Simulation summary

Task: estimate the r²SCAN result for Mo2Mn3Fe in No. 194.
Answer: bulk modulus 160 GPa

Q: What does r2SCAN+rVV10 give for C11H21AuCl4N2 in Cmc21?
A: The electron mass (along c) is 1.0 m_e and the electron mass (along a) is 2.2 m_e.

Task: estimate the r2SCAN+rVV10 result for C6H2KN3O7 in No. 11.
Answer: bulk over shear modulus 3.42, longitudinal sound speed 3.87 km/s, transverse sound speed 1.77 km/s, mean sound speed 2.00 km/s, Debye temperature 267 K and minimum lattice thermal conductivity 0.83 W/(m K)

Task: estimate the r²SCAN result for Tl2Ag3(PO4)3 in C2/c.
Answer: electron effective mass 0.40 m_e

Task: estimate the r2SCAN+rVV10 result for Cs3Pr2PmS6 in No. 12.
Answer: volume 31.1 Å³/atom

Task: estimate the r2SCAN+rVV10 result for a (111)-oriented C10H12Br4N2Pb surface in No. 12 (Br-terminated, with Br and 2 H beneath, from the bulk band edges).
Answer: surface ionization energy 5.94 eV

Task: estimate the HSE result for Pt3Te8 in No. 148.
Answer: calculated band gap 0.00 eV

Q: What does HSE give for a-SiScTiOxNy (Si:Sc:Ti = 70:24:6, O:N = 63:37) (remark: a learned potential made the glass)?
A: The calculated gap with tail states is 3.428 eV.

Q: What does r²SCAN give for LaMg2Au2Ge2 in No. 166?
A: The reflectance (450 nm) is 51 %, the reflectance (550 nm) is 48 %, the reflectance (633 nm) is 48 % and the reflectance (650 nm) is 48 %.

Q: What does HSE give for a (001)-oriented SbAlTe3 surface in No. 2 (21.5 Å slab)?
A: The calculated smallest direct gap is 0.281 eV.

Task: estimate the r²SCAN result for RbTa(PO4)2 in No. 12.
Answer: nearest neighbours (P–O) 1.48 Å, nearest neighbours (Ta–O) 1.94 Å and nearest neighbours (Rb–O) 3.02 Å

Q: What does r2SCAN+rVV10 give for BiInSn2Te5 in No. 36?
A: The electron mass within layers is 0.24 m_e, the electron density of states mass is 1.4 m_e, the effective density of conduction states at 300 K is 4e+19 per cm³, the distance to the next conduction band is 0.01 eV, the hole mass is 1.0 m_e and the hole mass within layers is 0.78 m_e.